Calculated properties

With r2SCAN, we obtain for GdNiSi2 (Cmcm) a magnetic moment per formula unit of 0.00 μB.
Calculations on MgMnF6 (P312) with PBEsol (remark: another spin order may be lower) yield a magnetic moment per formula unit of 3.00 μB.
With r2SCAN, we obtain for Ba$_{3}$O$_{3}$SnTe (P6$_{3}$mc, no. 186) a magnetic moment per formula unit of 0.00 μB.
Calculations on MoN$_{4}$Nb$_{3}$ (P-6m2, no. 187) with r2SCAN yield a magnetic moment per formula unit of 0.00 μB.
With r2SCAN, we obtain for Co3Ga7 (Im-3m) a magnetic moment per formula unit of 0.00 μB.
With HSE06+D3, we obtain for FeSnSe3 (C222) a magnetic moment per formula unit of 0.00 μB.
Calculations on BaMoS$_{3}$ (P6$_{3}$/mmc, no. 194) with PBEsol (remark: another spin order may be lower) yield a magnetic moment per formula unit of 1.27 μB.
With B3LYP, we obtain for BFe$_{2}$O$_{12}$P$_{3}$ (P6$_{3}$/m, no. 176) (remark: in its own antiferromagnetic order) a magnetic moment per formula unit of 0.00 μB.
Calculations on LaGd2Mg3Ir2Pt (Amm2) with r2SCAN yield a magnetic moment per formula unit of 0.00 μB.
Calculations on FeNb$_{4}$Si (P4/mcc, no. 124) with r²SCAN+rVV10 yield a magnetic moment per formula unit of 0.00 μB.
Calculations on BaOTeZn (Cmcm, no. 63) with r2SCAN yield a magnetic moment per formula unit of 0.00 μB.
With PBEsol+SOC, we obtain for UIr2Si2 (P4/nmm) (remark: not the ground state) a magnetic moment per formula unit of 0.76 μB.
With r2SCAN, we obtain for PaPt3Ge (P4/nmm) (remark: the magnetic order is undecided) a magnetic moment per formula unit of 0.5 μB.
With r2SCAN, we obtain for Ir$_{6}$W (P6$_{3}$/m, no. 176) a magnetic moment per formula unit of 0.00 μB.
Calculations on SnAs2Te4 (R-3m) with HSE06+D3 yield a magnetic moment per formula unit of 0.00 μB.
Calculations on Al$_{10}$GdLuNi$_{4}$ (C2/m, no. 12) with r2SCAN (remark: another spin order may be lower) yield a magnetic moment per formula unit of 7.12 μB.
With HSEsol, we obtain for AsInO$_{3}$ (Pnma, no. 62) a magnetic moment per formula unit of 0.00 μB.
Calculations on ClNNb (Pmmn, no. 59) with HSE06+D3 yield a magnetic moment per formula unit of 0.00 μB.
With r²SCAN+rVV10, we obtain for FeMnNi$_{2}$Sb$_{2}$ (P-4m2, no. 115) a magnetic moment per formula unit of 8.5 μB.
With HSEsol, we obtain for Ag$_{2}$Se$_{4}$SnSr (P3$_{1}$21, no. 152) a magnetic moment per formula unit of 0.00 μB.
With BLYP, we obtain for titanium oxybromide (Pmmn, no. 59) (remark: it relaxed far from the starting structure; in its own antiferromagnetic order) a magnetic moment per formula unit of 0.00 μB.
With r2SCAN, we obtain for SSeU (P-62m, no. 189) a magnetic moment per formula unit of 0.00 μB.
With r2SCAN, we obtain for Co$_{6}$NiPd (Pm, no. 6) (remark: another spin order may be lower) a magnetic moment per formula unit of 11.97 μB.
With SOGGA, we obtain for Ir2Co3NiAl2 (Pmmm) (remark: another spin order may be lower) a magnetic moment per formula unit of 5.07 μB.